Computed values

DFT (r2SCAN) run on Cs2KBiF6 in I4/m finished: cell volume V (Z = 2) = 438.0 Å³
PET-MAD-S 1.6 (machine-learned potential) run on Hf2Ti3MoN6 in P-3m1 finished: cell volume V (12 atoms) = 123.9 Å³
DFT (r2SCAN) run on SrIr2In2 in P4/nmm finished: cell volume V = 225.7 Å³, number of atoms in the cell = 10
DFT (r2SCAN) run on BaCu2S2 in Pnma finished: cell volume V (Z = 4) = 385.2 Å³
DFT (r2SCAN) run on La3YSc2Se3S3 in Cm finished: cell volume V (Z = 2) = 562.3 Å³
DFT-PBEsol run on rock-salt MgS in Fm-3m finished: cell volume V (8 atoms) = 138.8 Å³
rev-vdW-DF2 run on RuIr8(NH3)2(AsS)8(S2) in P2_1/c finished: cell volume V (70 atoms) = 1001 Å³
DFT (r2SCAN) run on Sr2HfGeO6 in I4/m finished: cell volume V (20 atoms) = 246.0 Å³
AM05 run on SrPdGa3 in I4mm finished: cell volume V (10 atoms) = 200.9 Å³
PET-OMat-S (machine-learned potential) run on Sr2TiRuO6 in P4/mmm finished: cell volume V = 123.2 Å³, number of formula units Z = 1, volume per atom = 12.32 Å³
hybrid DFT (HSE06) run on HfAu2 in I4/mmm finished: cell volume V (6 atoms) = 110.3 Å³
r²SCAN+rVV10 run on Hg2PoTe in P2/m finished: cell volume V (8 atoms) = 274.7 Å³
hybrid DFT (HSE06) run on SrRu2O6 in P-31m finished: cell volume V (Z = 1) = 122.4 Å³
DFT-PBEsol run on BaPbF6 (barium hexafluoroplumbate) in R-3m finished: cell volume V (hexagonal axes) = 380.0 Å³, number of atoms in the cell = 24
DFT (r2SCAN) run on chalcopyrite silver gallium sulfide in I-42d finished: cell volume V (16 atoms) = 344.0 Å³, volume per atom = 21.50 Å³
r²SCAN+rVV10 run on Sr4MnRe3Si4 in I-42m (remark: not the ground state) finished: cell volume V (Z = 2) = 579.0 Å³, volume per atom = 24.13 Å³
r²SCAN+rVV10 run on CsGaI4 (cesium tetraiodogallate) in I-4 finished: cell volume V (12 atoms) = 518.3 Å³
DFT (r2SCAN) run on Y2C (diyttrium carbide) in R-3m finished: cell volume V (hexagonal axes) = 208.5 Å³, number of formula units Z = 3
SevenNet-0 (machine-learned potential) run on AgAuTe in Cmcm finished: cell volume V (12 atoms) = 319.6 Å³
DFT (r2SCAN) run on Zn7IrO4(O2)6 in P1 finished: cell volume V (24 atoms) = 236.4 Å³
MACE-MPA-0 (machine-learned potential) run on PdNiSb in F-43m finished: cell volume V = 212.7 Å³, number of atoms in the cell = 12
r²SCAN+rVV10+SOC run on HfSTe in P-3m1 finished: cell volume V = 157.1 Å³, number of atoms in the cell = 6, volume per atom = 26.19 Å³
DFT (r2SCAN) run on antifluorite copper(I) telluride finished: cell volume V (12 atoms) = 229.0 Å³
DFT-PBEsol run on CoFe in Imma finished: cell volume V = 87.49 Å³, number of formula units Z = 4